| Compound | Space group | Functional | Volume-specific absorption cross-section σ$_{abs}$/V of a small sphere in H₂O (400–700 nm) [μm²/μm³] | Volume-specific absorption cross-section σ$_{abs}$/V of a small sphere in H₂O (700–1350 nm) [μm²/μm³] |
|---|---|---|---|---|
| Mg2Cu2AgZn5 | P4/mbm | DFT-r2SCAN | 12 | 1.9 |
| LaZrP$_{2}$ | #166 | DFT-r2SCAN | 12 | 13 |
| LaGa$_{2}$Sn | #123 | DFT-r2SCAN | 13 | 3.2 |
| ZrZnIn2 | P4/mmm | DFT-r2SCAN | 10 | 5.7 |
| Sc$_{2}$CuIn | #123 | DFT-r2SCAN | 17 | 6.6 |
| YTiGe | #129 | DFT-r2SCAN | 14 | 5.4 |
| Ti4W2Ge5 | Ibam | DFT-r2SCAN | 13 | 4.9 |
| Pd$_{8}$Ga$_{2}$Te | #12 | DFT-r2SCAN | 19 | 6.0 |